DFT results

Within r2SCAN, cubic Cu₄TiS₄ (P4̄3m, #215) (temperature: 300) is found to have a lattice thermal conductivity in its best direction at 300 K by the Boltzmann equation in r2SCAN of 4.23 W/(m K), a mean lattice thermal conductivity with one isotope of each element at 300 K by the Boltzmann equation in r2SCAN of 4.26 W/(m K), a share of the heat-carrying phonons' scattering that is by four-phonon collisions at 300 K by the Boltzmann equation in r2SCAN of 21 %, a free path beyond which half of the heat is carried at 300 K by the Boltzmann equation in r2SCAN of 76.0 nm, a lattice thermal conductivity along a at 300 K by the Boltzmann equation in r2SCAN of 4.23 W/(m K) and a lattice thermal conductivity along b at 300 K by the Boltzmann equation in r2SCAN of 4.23 W/(m K).
Within MACE-MPA-0 (machine-learned potential), B2AlP2As (P3m1) (remark: doubtful: it relaxed to a cell whose proportions differ from the given one's by over 8%; without LO-TO splitting) is found to have a top optical phonon of 510 cm⁻¹.
triclinic Li₃Sr₃Fe₄N₆ (P1, #1) was studied in PBE, where its density equals 4.10 g/cm³, its energy above competing phases equals 27 meV/atom, its cohesive energy equals 4.32 eV/atom and its states at Fermi level equals 0.22 per eV per atom.
triclinic NaRu₂O₄ (P1̄, #2) was studied in r²SCAN+rVV10, where its energy of formation equals -1.27 eV per atom.
tetragonal MgZn₂Se₃ (I4̄m2, #119) (in the MgZn₂S₃ lattice) was studied in PBEsol, where its computed smallest direct gap equals 2.186 eV.
Within r²SCAN+rVV10, orthorhombic LaV₂Ru₂Be (Cmcm, #63) is found to have an energy of formation of -0.34 eV per atom.
Within PBE, a (112̄0)-oriented surface of trigonal Zn₃SSeTe (P3m1, #156) (d_slab = 4.1 Å) is found to have a computed band gap of 2.52 eV.
Within LAK, trigonal InAl₂As₃ (P3m1, #156) is found to have a hole mass (harmonic mean over directions) of 0.243 m_e.
rhombohedral SrSiF₆ (R3̄m, #166) was studied in PBEsol, quasi-harmonic to first order, where its mean linear thermal expansion at 300 K by PBEsol equals 26.8 10⁻⁶/K and its mean Grüneisen parameter at 300 K by PBEsol equals 1.76.
Within PBE+D3(BJ), a sheet of hexagonal GaTe (P63/mmc) (2 layers) is found to have a cleavage energy of 0.31 J/m².
hexagonal TlPrHgTe₃ (P6₃mc, #186) was studied in HSE06 (remark: 4f levels left out), where its computed band gap equals 1.08 eV.
tetragonal BaZrRh₅As₂ (P4/mmm, #123) was studied in PBE, where its energy of formation equals -0.80 eV per atom.
Within r²SCAN+rVV10, Ba3In2O4S2 (Amm2) is found to have an energy of formation of -2.13 eV per atom.
Within PBE+D3(BJ), orthorhombic LiLa₄AuO₈ (Cmmm, #65) (remark: doubtful: it includes the strain energy of another functional's geometry) is found to have an energy of formation of -2.66 eV per atom.
Within PBE, hexagonal Ti₂SbS (P6₃/mmc, #194) is found to have a shear modulus of 66 GPa and a Young's modulus of 166 GPa.
Within r2SCAN, Li4Au2BiSb (Amm2) is found to have a volume of 20.7 Å³ per atom.
Within PBE, a neutral V_In center (next to 1 As and 3 P) in monoclinic ordered In₀.₆Al₀.₄P₀.₈As₀.₂ (Cm, #8) (pure-element reservoirs, 30-atom supercell) (remark: doubtful: it includes the strain energy of another functional's geometry) is found to have a defect formation energy of 2.89 eV.
Within r²SCAN+D4, monoclinic (ClO₂)ClO₄ (Cc, #9) is found to have a computed least direct gap of 1.98 eV.
Within r2SCAN, CrMoF6 (R-3) is found to have a volume of 12.8 Å³ per atom.
trigonal ordered In₀.₅Ga₀.₅Sb (P3m1, #156) was studied in PBEsol+D3, where its computed band gap equals 0.00 eV. Measurements on In0.5Ga0.5Sb (alloy, F-43m) find a band gap of 0.34 eV.
Within rev-vdW-DF2, BiCdI2 (R-3m) is found to have a net moment of 0.00 μB per atom.
Within HSE06, TiOI (Pmmn) is found to have a computed band gap of 1.64 eV.
trigonal ordered Ga₀.₂₅Al₀.₇₅N (P3m1, #156) was studied in PBEsol, where its lowest optical phonon at the zone centre (negative if imaginary) equals 129.7 cm⁻¹, its mean lattice thermal conductivity at 300 K equals 147.3 W/(m K), its lattice thermal conductivity across the c axis at 300 K equals 181.6 W/(m K), its lattice thermal conductivity along the c axis at 300 K equals 78.61 W/(m K) and its mean lattice thermal conductivity at 300 K with a single isotope of each element equals 152.8 W/(m K).
orthorhombic CaHgF₄ (Cmmm, #65) was studied in HSE06, where its volume equals 16.5 Å³ per atom.
B1 MgS (+2% (001) biaxial strain, out-of-plane dimension fixed) was studied in RPBE, where its hole mass (harmonic mean over directions) equals 0.510 m_e, its energy relative to the unstrained cell equals 7.068 meV/atom and its mean in-plane stress, positive in tension equals 3.000 GPa.
rhombohedral V₂MoB₆ (R3̄m, #166) was studied in PBEsol, where its volume equals 8.0 Å³ per atom.
Li2Ce2Si3 (Cmcm) was studied in PBE, where its net moment equals 0.17 μB per atom.
hexagonal ScN (P6₃/mmc, #194) was studied in r2SCAN, where its energy of formation equals -2.09 eV per atom. As measured, ScN (Fm-3m) has a formation enthalpy of -284.5 kJ/mol (single crystal, 298 K).
hexagonal Co₃Os₂Si (P6₃/mmc, #194) was studied in r2SCAN, where its shear modulus equals 141 GPa and its Young's modulus equals 364 GPa.
Within r2SCAN, orthorhombic Hf₃AlN (Cmcm, #63) is found to have a density of 11.52 g/cm³, an energy above competing phases of -35 meV/atom, a cohesive energy of 6.54 eV/atom and a states at Fermi level of 0.46 per eV per atom. Measurements on Hf3AlN (phase not stated) find a density of 11.2 g/cm³ (ceramic).
Within r²SCAN+rVV10, orthorhombic TiB₂O₅ (Amm2, #38) is found to have a volume of 10.4 Å³ per atom.
hexagonal V₂CAs (P6₃/mmc, #194) was studied in r2SCAN, where its resistivity at 300 K equals 29.2 μΩ cm. As measured, it has a resistivity of 130 μΩ cm (300 K).